Calculated properties

formula; space group; case; method; result
orthorhombic Al₃NPAs; Imm2, #44; +0.5% uniaxial strain along [010]; vdW-DF-C09; calculated smallest direct gap 0.483 eV
Fm-3m LiBr(100) on I4/mmm Dy2O2Te(101); -; -; r2SCAN+rVV10; "work of separation 0.771 J/m²; shortest distance across 1.87 Å; interface dipole 1.02 eV"